First-principles data

According to r2SCAN, S2Se4SnZr2 (space group P3m1) has a mean electron effective mass of 0.48 m_e.
According to r²SCAN+rVV10, the (1 0 1) facet of Ga2GeTe (space group P-4m2) (remark: may be polar) has a surface energy of 0.83 J/m2.
According to r2SCAN, bismuth rhodium oxide (Bi5Rh2O12) (space group C2/m) has a mean Bader charge (Bi) of 2.04 e, a mean Bader charge (Rh) of 1.59 e and a mean Bader charge (O) of -1.11 e.
According to r²SCAN+U and HSE06, rubidium iron fluoride (RbFeF3) (space group Cmmm) has a static dielectric constant of 6.8.
At the HSE06 level, Ba2O8Se3 (space group P-1) shows an electronic permittivity of 2.84, a refractive index of 1.69, a birefringence of 0.130, a reflectance below the gap of 0.065 and an electronic polarisability of 22.7 Å³ per formula unit.
According to r²SCAN+rVV10 with HSE06 band edges, cobalt on the hafnium site (CoHf) in cesium silver hafnium telluride (CsAgHfTe3) (space group P21/m) (in the growth that favours it most) (remark: further charges may be stable) has a formation energy with Fermi level at valence band top (charge +1) of 1.94 eV, a formation energy with Fermi level at valence band top (charge 0) of 1.50 eV, a formation energy with Fermi level at valence band top (charge -1) of 1.71 eV, a formation energy with Fermi level at valence band top (charge -2) of 2.24 eV and a formation energy with Fermi level at valence band top (charge -3) of 3.38 eV.
According to HSE06, iodine on the oxygen site (IO) in non-crystalline Ta0.2857O0.7143 (remark: this method missed its lab check; a learned potential made the glass; only 3 of 6 sites gave a value) has a standard deviation over sites of the vertical level above valence band (charge -1 to 0) of 0.11 eV.
According to HSE06+BSE, AlBN2 (space group Cm) (+1% biaxial strain in the (010) plane, other dimensions held) has a binding energy of the lowest direct exciton of 0.600 eV and a refractive index at 589 nm with excitons of 2.303.